Simulation summary

According to DFT (PBEsol), the Fe-Mn-Co-Al compound Fe$_{2}$Mn$_{5}$CoAl$_{4}$ [I4mm, No. 107] (remark: doubtful) has an alloy formation enthalpy from the P4/mmm parent compounds FeCo$_{3}$Al$_{2}$ and FeMn$_{3}$Al$_{2}$ of -1.567 meV per atom, a Poisson's ratio (Voigt–Reuss–Hill average) of 0.253, a longitudinal wave velocity of the polycrystalline aggregate of 6.632 km/s, a polycrystalline transverse sound velocity of 3.812 km/s and a θ$_{D}$ from the mean sound velocity of 554.4 K.